When K2NiF4-type Ca2SiO4 (300 K) is calculated with DFT (r2SCAN), the frequency at 50% cumulative lattice thermal conductivity is 133 cm-1 and the frequency at 90% cumulative lattice thermal conductivity is 409 cm-1.